Computed values

When AgZnGaS3 (space group I-42d) is calculated with evGW0 from r2SCAN, the least direct gap by evGW0 is 2.70 eV.
When half-Heusler ZrRuTe is calculated with evGW0 from r2SCAN, the least direct gap by evGW0 is 1.56 eV.
We ran evGW0 from r2SCAN on Ag24TeS7F8 (space group R3) and found that its least direct gap by evGW0 is 1.04 eV.
We ran evGW0 from r2SCAN on ScAlO3 perovskite (space group Pnma) and found that its least direct gap by evGW0 is 8.33 eV.